Crystal & Space group & Theory & Result \\
\hline
DyNi9Au2 & P63/mmc, #194 & DFT-PBE & volume of the unit cell 317.0 Å³; number of atoms in the cell 24 \\
Zn3SeS2 & Cc, #9 & DFT-r2SCAN & volume of the unit cell 493.9 Å³; number of atoms in the cell 24 \\
CuO & P63mc & PET-MAD-S 1.6 (machine-learned potential) & volume of the unit cell (Z = 2) 44.75 Å³ \\
ZrNb4 & C2/m, #12 & DFT-PBEsol & volume of the unit cell 182.9 Å³; number of formula units Z 2; volume per atom 18.29 Å³ \\
Cu2S & P21/c, #14 & r2SCAN+rVV10 & volume of the unit cell (12 atoms) 173.8 Å³; volume per atom 14.48 Å³ \\
CaNi4Si6 & I-42m, #121 & DFT-r2SCAN & volume of the unit cell 308.6 Å³; number of atoms in the cell 22 \\
Ti3NbAlCo & Amm2 & DFT-PBEsol & volume of the unit cell 361.8 Å³; number of atoms in the cell 24; volume per atom 15.07 Å³ \\
HfTi5Rh8In2 & P2/m & DFT-PBEsol & volume of the unit cell 243.1 Å³; number of atoms in the cell 16 \\
HgZnS2 & R3m, #160 & r2SCAN+rVV10 & volume of the unit cell (hexagonal axes) 267.2 Å³; number of formula units Z 3 \\
GeI2Br2 & C2/c, #15 & r2SCAN+rVV10 & volume of the unit cell (20 atoms) 761.6 Å³; volume per atom 38.08 Å³ \\
Rh2In3 & P-3m1, #164 & DFT-PBEsol & volume of the unit cell (5 atoms) 94.34 Å³ \\
Si2CN4 & Aea2, #41 & PET-OMat-S (machine-learned potential) & volume of the unit cell (28 atoms) 379.0 Å³; volume per atom 13.54 Å³ \\
CsCl-type ScAg & - & DFT-PBE & volume of the unit cell (Z = 1) 40.64 Å³ \\
Ga5Al2As4Sb3 & R3m & r2SCAN+D4+SOC & volume of the unit cell (hexagonal axes, Z = 3) 1055 Å³ \\
TaTiV2O8 & Cm & MACE-MPA-0 (machine-learned potential) & volume of the unit cell 307.0 Å³; number of formula units Z 2 \\
Cs2CuMnI3Cl3 & Fmm2, #42 & DFT-PBEsol & volume of the unit cell 1270 Å³; number of atoms in the cell 40 \\
TiSi3C4 & P3m1, #156 & PET-OMat-S (machine-learned potential) & volume of the unit cell (8 atoms) 89.51 Å³; volume per atom 11.19 Å³ \\
OsSBr7 & P1 & r2SCAN+rVV10 & volume of the unit cell (9 atoms) 273.9 Å³; volume per atom 30.43 Å³ \\
BaAl2Te4 & P4/nbm, #125 & r2SCAN+rVV10 & volume of the unit cell 490.6 Å³; number of formula units Z 2 \\
Hf2RhAu3 & P4mm, #99 & DFT-PBEsol & volume of the unit cell (6 atoms) 105.3 Å³ \\
NH4Br & Imm2 & r2SCAN+D3(BJ)-ATM & volume of the unit cell 156.0 Å³; number of atoms in the cell 12 \\
TiNbGe2Si2 & C2, #5 & DFT-r2SCAN & volume of the unit cell (Z = 2) 181.7 Å³ \\
YAl3P4 & Cm, #8 & DFT-PBE & volume of the unit cell 373.4 Å³; number of formula units Z 2 \\
MgCo6Ge6 & P6/mmm, #191 & DFT-PBE & volume of the unit cell 171.5 Å³; number of formula units Z 1 \\